Simulation summary

LDA run on Ca2NbO3 (Immm), on the lattice of Ca2VO3 (remark: doubtful: a missing or small moment may come from starting with too little spin, or none) finished: DOS within ~0.4 eV of E_F = 0.460 states/eV per atom
GFN1-xTB (tight binding) run on Zr2WMoS8 (Pmm2), P(S) center (next to 2 Mo and 1 Zr), 1-in-16 replacement finished: DOS within ~0.4 eV of E_F = 0.492 states/eV per atom
PBEsol run on InGa2NPAs (P1) finished: DOS within ~0.4 eV of E_F = 0.061 states/eV per atom, Voigt–Reuss–Hill shear modulus = 45.30 GPa, isotropic Young's modulus in the Voigt–Reuss–Hill (VRH) scheme = 116.0 GPa, highest Γ-point phonon frequency of the simulation cell = 553.8 cm-1, formation energy referenced to the Cm phases of Ga3NPAs and In3NPAs = 39.37 meV atom⁻¹, ν_VRH = 0.280
HSE06 run on Ti4GaN2 (Cmcm) finished: DOS within ~0.4 eV of E_F = 0.331 states/eV per atom